Formula & Symmetry & Theory & Total spin moment [μB per formula unit] \\
\hline
Be4Si2O9H2 & Cmc21 & r2SCAN+rVV10 & 0.00 \\